Computed values

crystal & symmetry & method & result \\
\hline
hexagonal CaSc5Al3 & P63/mcm & r2SCAN & K_0 64 GPa \\
monoclinic Sc3S4 & C2/m & r2SCAN & stiffness matrix element C46 -5.9 GPa \\